Computed values

Crystal, Symmetry, Functional, Remark, Result
Fe2Co3Ge, P-3m1, DFT-r2SCAN, -, cell volume 69.60 Å³; number of formula units Z 1
CaSnO3, R-3, r2SCANh, -, cell volume (hexagonal axes) 398.1 Å³; number of atoms in the cell 30
InAl2BSb4, P3m1, DFT-r2SCAN, -, cell volume 224.2 Å³; number of atoms in the cell 8; volume per atom 28.02 Å³
RbBiO2, C2/c, DFT-r2SCAN, -, cell volume 341.8 Å³; number of formula units Z 4; volume per atom 21.36 Å³
ZrMn2, I4/mmm, DFT-PBEsol, -, cell volume 83.36 Å³; number of atoms in the cell 6
Sn3GeO8, Immm, DFT-PBEsol, -, cell volume 276.3 Å³; number of formula units Z 2; volume per atom 11.51 Å³
Ga3TiO6, C2/m, r2SCAN+U, -, cell volume 500.8 Å³; number of formula units Z 4
Rb3InP2, Ibam, MACE-MPA-0 (machine-learned potential), -, cell volume 850.3 Å³; number of atoms in the cell 24
MnFeCoNi, Pmm2, DFT-PBEsol, not the ground state, cell volume 41.38 Å³; number of atoms in the cell 4
ScNb4C4, C2/m, DFT-r2SCAN, -, cell volume (Z = 2) 225.7 Å³; volume per atom 12.54 Å³
zincblende AlN, -, DFT-PBEsol, -, cell volume 83.89 Å³; number of atoms in the cell 8; volume per atom 10.49 Å³
Eu3Co7Ni2Ga6, Amm2, PBE+U, -, cell volume 567.7 Å³; number of atoms in the cell 36
TaNbMo2, Pmmm, DFT-HSE06, -, cell volume 66.01 Å³; number of formula units Z 1
Y4AsP2Sb, P2/m, DFT-PBEsol, -, cell volume 191.9 Å³; number of formula units Z 1
Cs2WO3(TeO3), P21/m, DFT-HSE06, -, cell volume (Z = 2) 460.6 Å³
InGa4As5, I-4m2, DFT-PBEsol, -, cell volume 475.1 Å³; number of formula units Z 2; volume per atom 23.76 Å³